Computed values

cubic Li2AgIn (F-43m) | DFT-r2SCAN | imaginary dielectric function ε2 (interband only) at 0.5 eV: 42 | imaginary dielectric function ε2 (interband only) at 0.75 eV: 30 | imaginary dielectric function ε2 (interband only) at 1 eV: 12 | imaginary dielectric function ε2 (interband only) at 1.25 eV: 5.6 | imaginary dielectric function ε2 (interband only) at 1.5 eV: 3.2 | imaginary dielectric function ε2 (interband only) at 2 eV: 1.4
rhombohedral GaAlF6 (R-3), F_i defect | r2SCAN with HSE06 band edges | charge-state transition level (+/0) referenced to the VBM: 1.45 eV | charge-state transition level (+/0) under the CBM: 7.48 eV | charge-state transition level (0/−) referenced to the VBM: 4.22 eV | charge-state transition level (0/−) under the CBM: 4.70 eV
orthorhombic Ni10SnSiSe4 (Cmmm), uniaxially strained by -2.4% along [001] | DFT (LDA) | DOS near EF (about ±0.4 eV): 0.598 states/eV per atom
monoclinic V2MnGa2 (C2/m) | DFT-r2SCAN | heat of formation: -0.24 eV/atom
La2SbO2 (I4/mmm), (101) surface, 11.5 Å film | DFT-HSE06 | DOS near EF (about ±0.2 eV): 0.083 states/eV per atom
PrCrO4 (I41/amd) | r2SCAN+U (remark: has imaginary modes) | softest phonon mode frequency (negative if unstable): -93 cm⁻¹ | maximum phonon frequency: 952 cm⁻¹ | ωLO,max at Γ: 942 cm⁻¹
monoclinic Cs2PbBr4 (C2/m), (010) biaxial strain, ε = +2% | DFT-PBEsol | calculated lowest direct bandgap: 2.982 eV
Sc2TcNi (Fm-3m), (311) surface, no spin | r2SCAN+rVV10 | electron work function: 3.44 eV